{"compound": "CaLa2BiN", "space_group": "P4/mmm", "method": "r²SCAN+rVV10", "mean Bader charge (Ca) [e]": 1.30, "mean Bader charge (La) [e]": 1.27, "mean Bader charge (Bi) [e]": -1.93, "mean Bader charge (N) [e]": -1.91}